DFT results

Compound  Symmetry  Case  Theory  Remark  Result  observed
LaTmO3  Pnma  (010)-oriented surface, terminated by half a plane of LaO over O, from the bulk band edges  r2SCAN  4f levels left out  surface electron affinity χ -0.90 eV  -
iron (110) in contact with zinc oxide (10−10) (wurtzite structure)  -  -  r2SCAN+rVV10  this method failed a lab check: a work of adhesion's change between two substrates  ideal work of separation 2.15 J/m²; work of adhesion Wad (at most 2γ_metal) 2.15 J/m²; Young–Dupré contact angle 104 °  -
C16 Zr2Ni  I4/mcm  -  r2SCAN+rVV10  -  C33 165 GPa; C44 25.4 GPa; C66 5.0 GPa  C33 147 GPa (CuAl2 (C16) type), C44 23.99 GPa (single crystal, 293 K), C66 9.66 GPa (single crystal, 293 K)
Fr2CaBr2Cl2  I4/mmm  -  r2SCAN+rVV10  -  convex hull distance ΔE_hull 0.0 meV/atom; ρ_calc 4.50 g cm⁻³; heat of formation with spin-orbit effects included -2.379 eV/atom  -
MgZnTeSe  R3m  -  r2SCAN+rVV10  -  dω/dP of the highest-frequency phonon 9.4 cm-1/GPa; Grüneisen constant of the highest-frequency vibration 1.73; lowest mode gamma of vibrations at 50 cm-1 or higher 0.7; B 51 GPa  -
MgZnTe2  Pmn2_1  -  r2SCAN+SOC  -  enthalpy of formation -0.78 eV/atom  -
Zr3S5Te  P3m1  at a pressure of 1.5 GPa  HSE06+D3(BJ)  -  calculated bandgap 0.00 eV  -
La3AlS6  Cmc2_1  -  r2SCAN+rVV10  -  electron density-of-states effective mass 1.8 m_e; CB effective density of states at room temperature 6e+19 cm^-3; energy difference between the first and second conduction bands 0.45 eV; effective hole mass 1.3 m_e; hole density-of-states effective mass 2.0 m_e; Nv at room temperature 7e+19 cm^-3  -